Simulation summary

According to PET-MAD-S 1.6 (machine-learned potential), tetragonal BiZn2Pb2SbF2 (P4mm) has a volume of the conventional unit cell (Z = 1) of 177.8 Å³. At the DFT-PBEsol level, cubic RhPSe (P2_13) shows a volume of the conventional unit cell of 194.1 Å³, a number of formula units Z of 4 and a volume per atom of 16.18 Å³. At the rev-vdW-DF2 level, FeAs2 (Pnnm) shows a volume of the conventional unit cell of 92.77 Å³ and a number of formula units Z of 2. At the DFT-HSE06 level, tetragonal AuAgIr2Y4C2 (I4/mmm) shows a volume of the conventional unit cell (20 atoms) of 385.0 Å³. At the r2SCANh level, orthorhombic AuLi2NaO2 (Pnnm) shows a volume of the conventional unit cell of 145.7 Å³, a number of atoms in the cell of 12 and a volume per atom of 12.14 Å³. According to DFT-r2SCAN, monoclinic HfS3 (P2_1/m) has a volume of the conventional unit cell of 169.7 Å³, a number of atoms in the cell of 8 and a volume per atom of 21.21 Å³. At the MACE-MPA-0 (machine-learned potential) level, tetragonal CuTi2 (I4/mmm) shows a volume of the conventional unit cell (6 atoms) of 92.07 Å³ and a volume per atom of 15.34 Å³. At the PET-OMat-S (machine-learned potential) level, tetragonal AlGaN2 (I4_1/amd) shows a volume of the conventional unit cell of 145.4 Å³, a number of formula units Z of 4 and a volume per atom of 9.088 Å³.